Calculated properties

## Sr4Te3S [Pm-3m]
DFT-PBEsol results
bulk modulus: 38 GPa